Calculated properties

Compound, Symmetry, System, Method, G₀W₀ margin of the topological class [eV], "E_inv (G0W0, negative for inverted bands) [eV]", Lasting inversion energy from one-shot GW [eV]
LiHgIn3Bi4, "P-43m, #215", start: HSE06, G₀W₀@HSE06 with spin-orbit coupling, 2.18, -2.18, -2.18